Calculated properties

Formula; Method; Interfacial energy [J/m2]
β-Ga2O3(100) contacted by Nb2Se3; r2SCAN meta-GGA; 0.79
Hf2Si on 3C-SiC(001); r2SCAN meta-GGA; 2.04
HfH2 on c-BN(001); r2SCAN meta-GGA; 2.92
InAs(110) contacted by NiGa; r2SCAN meta-GGA; 0.932
InAs(110) contacted by Tl; r2SCAN meta-GGA; 0.525
CoAl on 4H-SiC(0001); r2SCAN meta-GGA; 1.64
GaP(110) contacted by Ru; r2SCAN meta-GGA; 1.06
Pt2Te3 on 4H-SiC(000-1); r2SCAN meta-GGA; 0.78
V3Ir on ZnO(000-1); r2SCAN meta-GGA; -0.37
TaSi2 on GaN(000-1); r2SCAN meta-GGA; 1.62
GdB2 on InP(001); r2SCAN meta-GGA; -0.32
Ni2In on GaSb(001); r2SCAN meta-GGA; 0.36
Ge(001) contacted by Rh2Si; r2SCAN meta-GGA; 0.73
PtSn2 on InGaAs2(110); r2SCAN meta-GGA; 0.71
Zr2Ni on 4H-SiC(000-1); r2SCAN meta-GGA; 0.26
Si(111) contacted by Zr2Si, with La segregation; r2SCAN meta-GGA; 0.35
GaN(0001) contacted by RhAs; r2SCAN meta-GGA; 1.16
YAs on CdS(000-1); r2SCAN meta-GGA; -1.30
RhAs on Si(001); r2SCAN meta-GGA; 0.11
Ge(001) contacted by VIr3; r2SCAN meta-GGA; 0.80
TaMoN on Ge(111); r2SCAN meta-GGA; 0.71
InAs(001) contacted by TaS2; r2SCAN meta-GGA; 0.17